First-principles data

compound  symmetry  measured  functional  result
Cu₁₁Al₉  #10  -  r2SCAN  energy above the convex hull 5 meV per atom; cohesive energy per atom 3.99 eV per atom; total density of states (TDOS) at EF 0.21 per eV per atom; unrenormalized Sommerfeld coefficient γ0 10.0 mJ/(mol K²); ρ_calc 5.78 g/cm^3
ZrCu4In  F-43m  -  r2SCAN  energy above the convex hull 27 meV per atom; cohesive energy per atom 4.10 eV per atom; total density of states (TDOS) at EF 0.53 per eV per atom; unrenormalized Sommerfeld coefficient γ0 7.50 mJ/(mol K²); ρ_calc 8.76 g/cm^3
Ba₂Ir₃PtSb₄  #115  -  r2SCAN  energy above the convex hull 58 meV per atom; cohesive energy per atom 4.78 eV per atom; total density of states (TDOS) at EF 0.51 per eV per atom; unrenormalized Sommerfeld coefficient γ0 12.1 mJ/(mol K²); ρ_calc 10.86 g/cm^3; formation enthalpy with spin-orbit coupling -0.628 eV per atom
ScPt₁₂Sn₃  #123  -  r2SCAN  energy above the convex hull 0.0 meV per atom; cohesive energy per atom 5.70 eV per atom; total density of states (TDOS) at EF 0.41 per eV per atom; unrenormalized Sommerfeld coefficient γ0 15.4 mJ/(mol K²); ρ_calc 17.61 g/cm^3; formation enthalpy with spin-orbit coupling -0.541 eV per atom
Sc3Cu4Ga2  C2/m  -  r2SCAN  energy above the convex hull 32 meV per atom; cohesive energy per atom 4.13 eV per atom; total density of states (TDOS) at EF 0.47 per eV per atom; unrenormalized Sommerfeld coefficient γ0 9.99 mJ/(mol K²); ρ_calc 6.07 g/cm^3
Sc2AgIn  Fm-3m  -  r2SCAN  energy above the convex hull 1 meV per atom; cohesive energy per atom 3.76 eV per atom; total density of states (TDOS) at EF 0.61 per eV per atom; unrenormalized Sommerfeld coefficient γ0 5.72 mJ/(mol K²); ρ_calc 6.10 g/cm^3
Ce₂GdPt₃Pb₃  #38  -  r2SCAN  energy above the convex hull 4 meV per atom; cohesive energy per atom 5.10 eV per atom; total density of states (TDOS) at EF 0.41 per eV per atom; unrenormalized Sommerfeld coefficient γ0 8.64 mJ/(mol K²); ρ_calc 12.69 g/cm^3; formation enthalpy with spin-orbit coupling -0.919 eV per atom
Pb4ZrSb3O13  R3m  -  r2SCAN  energy above the convex hull 17 meV per atom; cohesive energy per atom 4.72 eV per atom; total density of states (TDOS) at EF 0.13 per eV per atom; unrenormalized Sommerfeld coefficient γ0 6.7 mJ/(mol K²); ρ_calc 8.16 g/cm^3; formation enthalpy with spin-orbit coupling -1.726 eV per atom
TaFeCoIn  #216  -  r2SCAN  energy above the convex hull 94 meV per atom; cohesive energy per atom 4.98 eV per atom; total density of states (TDOS) at EF 0.35 per eV per atom; unrenormalized Sommerfeld coefficient γ0 3.32 mJ/(mol K²); ρ_calc 11.66 g/cm^3; formation enthalpy with spin-orbit coupling -0.042 eV per atom
Sc6S5  C2/m  -  r2SCAN  energy above the convex hull 4 meV per atom; cohesive energy per atom 5.47 eV per atom; total density of states (TDOS) at EF 0.44 per eV per atom; unrenormalized Sommerfeld coefficient γ0 11.3 mJ/(mol K²); ρ_calc 3.48 g/cm^3
Hf₃GaC  #63  -  r2SCAN  energy above the convex hull 0.0 meV per atom; cohesive energy per atom 6.68 eV per atom; total density of states (TDOS) at EF 0.47 per eV per atom; unrenormalized Sommerfeld coefficient γ0 5.50 mJ/(mol K²); ρ_calc 12.09 g/cm^3; formation enthalpy with spin-orbit coupling -0.773 eV per atom
Y3Rh9Sn3Ge2  P-62m  -  r2SCAN  energy above the convex hull 0.0 meV per atom; cohesive energy per atom 5.48 eV per atom; total density of states (TDOS) at EF 0.19 per eV per atom; unrenormalized Sommerfeld coefficient γ0 7.7 mJ/(mol K²); ρ_calc 9.62 g/cm^3; formation enthalpy with spin-orbit coupling -0.835 eV per atom
Tc5Si3  I4/mcm  Tc5Si3 (phase not stated): density 8.968 g/cm³ (X-ray)  r2SCAN  energy above the convex hull 24 meV per atom; cohesive energy per atom 6.09 eV per atom; total density of states (TDOS) at EF 0.82 per eV per atom; unrenormalized Sommerfeld coefficient γ0 15.44 mJ/(mol K²); ρ_calc 8.97 g/cm^3
CaYSc₂Se₄  #10  -  r2SCAN  energy above the convex hull 42 meV per atom; cohesive energy per atom 5.01 eV per atom; total density of states (TDOS) at EF 0.53 per eV per atom; unrenormalized Sommerfeld coefficient γ0 10.08 mJ/(mol K²); ρ_calc 4.95 g/cm^3
Y₄IrAg₃  #123  -  r2SCAN  energy above the convex hull 27 meV per atom; cohesive energy per atom 4.49 eV per atom; total density of states (TDOS) at EF 0.67 per eV per atom; unrenormalized Sommerfeld coefficient γ0 12.72 mJ/(mol K²); ρ_calc 7.95 g/cm^3; formation enthalpy with spin-orbit coupling -0.461 eV per atom
Sc2CuAl3  R-3m  -  r2SCAN  energy above the convex hull 0.0 meV per atom; cohesive energy per atom 4.31 eV per atom; total density of states (TDOS) at EF 0.66 per eV per atom; unrenormalized Sommerfeld coefficient γ0 9.42 mJ/(mol K²); ρ_calc 3.81 g/cm^3
BaCo₂In₉  #191  -  r2SCAN  energy above the convex hull 15 meV per atom; cohesive energy per atom 2.96 eV per atom; total density of states (TDOS) at EF 0.18 per eV per atom; unrenormalized Sommerfeld coefficient γ0 5.0 mJ/(mol K²); ρ_calc 7.59 g/cm^3
SrMg11Rh  C2/m  -  r2SCAN  energy above the convex hull 42 meV per atom; cohesive energy per atom 2.12 eV per atom; total density of states (TDOS) at EF 0.53 per eV per atom; unrenormalized Sommerfeld coefficient γ0 16.2 mJ/(mol K²); ρ_calc 2.53 g/cm^3
Rb₄Ce₃MnS₈  #166  -  r2SCAN+rVV10  energy above the convex hull 34 meV per atom; cohesive energy per atom 4.64 eV per atom; total density of states (TDOS) at EF 0.93 per eV per atom; unrenormalized Sommerfeld coefficient γ0 35.0 mJ/(mol K²); ρ_calc 4.01 g/cm^3
ZrTa₂N  #129  -  r2SCAN  energy above the convex hull 36 meV per atom; cohesive energy per atom 7.54 eV per atom; total density of states (TDOS) at EF 0.62 per eV per atom; unrenormalized Sommerfeld coefficient γ0 5.84 mJ/(mol K²); ρ_calc 12.59 g/cm^3; formation enthalpy with spin-orbit coupling -0.948 eV per atom
Y₅Al₂Sn  #140  -  r2SCAN  energy above the convex hull 0.0 meV per atom; cohesive energy per atom 4.42 eV per atom; total density of states (TDOS) at EF 0.62 per eV per atom; unrenormalized Sommerfeld coefficient γ0 11.68 mJ/(mol K²); ρ_calc 4.67 g/cm^3; formation enthalpy with spin-orbit coupling -0.542 eV per atom
V₂Fe₂Au  #127  -  r2SCAN  energy above the convex hull 226 meV per atom; cohesive energy per atom 4.33 eV per atom; total density of states (TDOS) at EF 0.68 per eV per atom; unrenormalized Sommerfeld coefficient γ0 8.00 mJ/(mol K²); ρ_calc 9.97 g/cm^3; formation enthalpy with spin-orbit coupling 0.077 eV per atom
Co₃Ni₃Rh₂  #59  -  r2SCAN  energy above the convex hull 2 meV per atom; cohesive energy per atom 4.90 eV per atom; total density of states (TDOS) at EF 0.68 per eV per atom; unrenormalized Sommerfeld coefficient γ0 12.88 mJ/(mol K²); ρ_calc 10.01 g/cm^3
MnPd12Sn3  P4/mmm  -  r2SCAN  energy above the convex hull 11 meV per atom; cohesive energy per atom 4.34 eV per atom; total density of states (TDOS) at EF 0.50 per eV per atom; unrenormalized Sommerfeld coefficient γ0 18.9 mJ/(mol K²); ρ_calc 11.13 g/cm^3; formation enthalpy with spin-orbit coupling -0.450 eV per atom